PET-OMAD-S (machine-learned potential) run on CaCdO2 in P4/mmm finished: volume of the unit cell = 52.84 Å³, number of formula units Z = 1, volume per atom = 13.21 Å³
r2SCAN run on cubic perovskite SrFeO3 finished: volume of the unit cell = 56.15 Å³, number of atoms in the cell = 5